With a hydrogen-like model (on r2SCAN+rVV10's band mass), we obtain for the F_O defect in LiNbO3-type zinc metastannate (remark: a hydrogen-like estimate) a deepest defect level from the nearest band edge (HSE06) of 0.01 eV and a HSE06 donor transition level of the dopant below the conduction-band minimum of 0.01 eV.